Calculated properties

Within Hartree-Fock, Rb2SnPbAsBi (P3m1) (P3m1 order with 50% unlike pairs) (remark: doubtful: it includes the strain energy of another functional's geometry) is found to have an energy measured from that of the P3m1 ordering with an unlike-pair fraction of 0% of 2.163 meV atom⁻¹.